Computed values

1. Os2TaZr(211) surface in Fm-3m: r²SCAN surface formation energy 2.34 J m-2
2. LaCrS3 in Pnma, (001) surface, 19.4 Å film: PBEsol+U (remark: doubtful: it includes the strain energy of another functional's geometry) surface formation energy 0.83 J m-2
3. Pt6Y2Si(0001) surface in R-3m, t_film = 17.3 Å: AM05 (remark: doubtful: it includes the strain energy of another functional's geometry) surface formation energy 1.14 J m-2
4. CoFeB2(120) surface in Pmn21: r²SCAN surface formation energy 2.07 J m-2